Task: estimate the DFT (r2SCAN) result for cubic Y6Al2C [Fm-3m].
Answer: unit cell volume 914.1 Å³ and number of atoms in the cell 36

Q: What does r2SCAN+rVV10 give for hexagonal AlTiS3 [P63/mmc]?
A: The unit cell volume (Z = 4) is 387.2 Å³ and the volume per atom is 19.36 Å³.

Task: estimate the optB88-vdW result for gallium phosphide (GaP).
Answer: unit cell volume 166.9 Å³ and number of formula units Z 4

Q: What does DFT (PBEsol) give for δ-Pd2Al3 [P-3m1]?
A: The unit cell volume is 78.90 Å³ and the number of atoms in the cell is 5.

Q: What does DFT (r2SCAN) give for tetragonal In2Sn2BiSb [P-4m2]?
A: The unit cell volume (6 atoms) is 197.8 Å³ and the volume per atom is 32.97 Å³.

Q: What does DFT (r2SCAN) give for rhombohedral gold oxychloride (AuOCl) [R-3]?
A: The unit cell volume (hexagonal axes, Z = 18) is 1049 Å³ and the volume per atom is 19.42 Å³.

Q: What does hybrid DFT (HSE06) give for KNbSe3 [Cmc21]?
A: The unit cell volume (20 atoms) is 576.8 Å³ and the volume per atom is 28.84 Å³.

Task: estimate the MACE-MPA-0 (machine-learned potential) result for trigonal Yb6O6Se2S [P-31m] (remark: doubtful: it relaxed to a cell whose proportions differ from the given one's by over 8%).
Answer: unit cell volume 278.5 Å³, number of formula units Z 1 and volume per atom 18.57 Å³

Task: estimate the AM05 result for zinc-blende cadmium sulphide [F-43m].
Answer: unit cell volume 201.0 Å³ and number of formula units Z 4

Task: estimate the hybrid DFT (HSE06) result for trigonal La2GdO3 [P-3m1].
Answer: unit cell volume 96.36 Å³ and number of formula units Z 1

Task: estimate the optB88-vdW result for TiSi [Cmmm].
Answer: unit cell volume (Z = 2) 59.05 Å³

Task: estimate the HSEsol result for orthorhombic chromium disilicide (CrSi2) [Fddd].
Answer: unit cell volume 269.2 Å³ and number of formula units Z 8